Simulation summary

compound, symmetry, theory, result
C44H24N4, #2, r2SCAN+rVV10, 2p orbital population per C atom (occupied states) 2.7; barycentre of the filled part of the C 2p band referenced to the valence band edge Ev -5.29 eV; 1s orbital population per H atom (occupied states) 0.7; barycentre of the filled part of the H 1s band referenced to the valence band edge Ev -6.23 eV; 2p orbital population per N atom (occupied states) 3.5; barycentre of the filled part of the N 2p band referenced to the valence band edge Ev -4.14 eV
Mg4RhPt2Au, #166, DFT (r2SCAN), 4d orbital population per Rh atom (occupied states) 8.9; Rh 4d-band center vs. EF (occupied states) -2.07 eV; 5d orbital population per Pt atom (occupied states) 9.4; Pt 5d-band center vs. EF (occupied states) -3.40 eV; 5d orbital population per Au atom (occupied states) 9.8; Au 5d-band center vs. EF (occupied states) -5.40 eV
Na3LiZn2H8, P-3m1, DFT (r2SCAN), 3d orbital population per Zn atom (occupied states) 10; barycentre of the filled part of the Zn 3d band referenced to the valence band edge Ev -5.41 eV; 1s orbital population per H atom (occupied states) 1.6; barycentre of the filled part of the H 1s band referenced to the valence band edge Ev -2.09 eV
Sc4MgPdZn2, #166, DFT (r2SCAN), 3d orbital population per Sc atom (occupied states) 2.0; Sc 3d-band center vs. EF (occupied states) -1.56 eV; 4d orbital population per Pd atom (occupied states) 9.3; Pd 4d-band center vs. EF (occupied states) -3.72 eV; 3d orbital population per Zn atom (occupied states) 9.9; Zn 3d-band center vs. EF (occupied states) -7.15 eV
LaZrSb, #129, r2SCAN+rVV10, 5s orbital population per Sb atom (occupied states) 1.4; Sb 5s-band center vs. EF (occupied states) -9.74 eV; 5p orbital population per Sb atom (occupied states) 3.6; Sb 5p-band center vs. EF (occupied states) -3.10 eV
NiIrCuSn, #216, DFT (r2SCAN), 5s orbital population per Sn atom (occupied states) 1.4; Sn 5s-band center vs. EF (occupied states) -9.07 eV; 5p orbital population per Sn atom (occupied states) 2.9; Sn 5p-band center vs. EF (occupied states) -4.79 eV
LaPt2SbAs, #129, DFT (r2SCAN), 4p orbital population per As atom (occupied states) 3.5; As 4p-band center vs. EF (occupied states) -4.37 eV
La5Ru2Ag, #140, DFT (r2SCAN), 4d orbital population per Ag atom (occupied states) 9.8; Ag 4d-band center vs. EF (occupied states) -5.02 eV